compound, space group, case, method, remark, result
ordered HfSe₁.₅S₀.₅, "P-3m1, #164", -, HSE06+SOC, -, undoped Seebeck coefficient with scattering by density of states (600 K) 451 μV/K; undoped Seebeck coefficient with scattering by density of states (900 K) 304 μV/K
CoLu₆O₁₂, "R-3, #148", -, OFR2, doubtful: it includes the strain energy of another functional's geometry, formation energy -3.01 eV/atom
C₁₄H₁₄CuN₈O₁₂, "P-1, #2", -, r2SCAN+rVV10, -, magnetisation 0.025 T
Na2CaP4O12, P4/nbm, at 600 K, r²SCAN, -, lattice thermal conductivity within one 100 nm grain (a) 1.6 W/(m K); lattice thermal conductivity within one 100 nm grain (b) 1.6 W/(m K); lattice thermal conductivity within one 100 nm grain (c) 1.6 W/(m K)
DyP, Fm-3m, -, r²SCAN, -, mean Bader basin volume (Dy) 16.2 Å³; mean Bader basin volume (P) 29.2 Å³
In₂SrCl₄, "C2/m, #12", -, r2SCAN+rVV10, -, "electrons per atom (filled shells, In 5s) 1.9; band centre from the valence band top (filled shells, In 5s) -2.20 eV; electrons per atom (filled shells, In 5p) 0.8; electrons per atom (filled shells, Cl 3p) 5.6; band centre from the valence band top (filled shells, Cl 3p) -2.74 eV"
C₂H₁₀Br₂N₄OS₂, "P2/c, #13", -, r2SCAN+rVV10, -, gap slope with pressure -28.8 meV/GPa; calculated gap slope with log volume 0.39 eV; calculated least direct gap slope with log volume 0.14 eV; hydrostatic bulk modulus 13.7 GPa
TiFeNi6, P4/mmm, -, r²SCAN, -, magnetisation 0.69 T; spin polarisation at Fermi level -69 %
alpha-GeSe, Pnma, -1% biaxial strain in the (001) plane, rVV10, -, "energy relative to the unstrained cell 0.594 meV/atom; mean in-plane stress, positive in tension -0.385 GPa"
TaLi₃S₃Te, "R3m, #160", -, r²SCAN, doubtful, mean electron effective mass 1.79 m_e
MoYO₃, "Pnma, #62", -, r2SCAN+U, -, mean on site force constant (Y) 201 N/m; mean on site force constant (Mo) 387 N/m; mean on site force constant (O) 186 N/m
ordered CdTe₀.₂₅Se₀.₇₅, "Pmm2, #25", -, a thermal average over PBEsol's bands (fitted to HSE06's), -, electrons' conductivity mass on HSE06's bands 0.116 mₑ
Ba(BrO₃)₂·H₂O, "C2/c, #15", -, r²SCAN, -, electron density of states mass 3.2 m_e; effective density of conduction states at 300 K 1.4e+20 per cm³; distance to the next conduction band 0.23 eV; hole mass 5.3 m_e; hole density of states mass 11 m_e; effective density of valence states at 300 K 9.3e+20 per cm³
ZnGe(SO4)3, R3c, -, r²SCAN, -, electron mass (in the ab plane) 0.56 m_e; electron mass (along c) 0.36 m_e
ordered TiGe₀.₁₂₅Si₀.₈₇₅, "P-1, #2", temp. 300 K, r²SCAN, -, median free path (heat carriers) 80 nm; median speed (heat carriers) 4.2 km/s; median lifetime (heat carriers) 17 ps
Y3FeIn5, P-62m, -, LDA, not the ground state, density of states within about 0.2 eV of the Fermi level 0.908 states/eV per atom; spin polarisation near the Fermi level -61.19 %; largest spin moment on one atom 1.489 μB